When ordered Ga0.5Al0.5Sb (space group R3m, no. 160) is calculated with revTPSS, the electron effective mass m* is 0.05 mₑ.
We ran SCAN on CuF6MgNa (space group P312, no. 149) and found that its volume is 11.9 Å³/atom.